1. tetragonal SnO2(100) with a cubic YPtSb(110) overlayer: r2SCAN+rVV10 ideal work of separation (W_sep) 1.67 J m-2, shortest nearest-neighbour distance across the interface 2.05 Å, interface dipole potential step ΔV -2.16 eV
2. rhombohedral Sb2TeSe2(0001) with a cubic ZrO2(111) overlayer: r2SCAN+rVV10 ideal work of separation (W_sep) 0.30 J m-2, shortest nearest-neighbour distance across the interface 3.27 Å
3. Fm-3m Rh(110) on I41/amd TbPO4(100): r2SCAN+rVV10 (remark: this method failed a lab check: work of separation) ideal work of separation (W_sep) 1.01 J m-2
4. P21/c Ag2SiS3(001) on Fm-3m K2PtCl6(100): r2SCAN+rVV10 ideal work of separation (W_sep) 0.34 J m-2, shortest nearest-neighbour distance across the interface 2.79 Å, interface dipole potential step ΔV 1.40 eV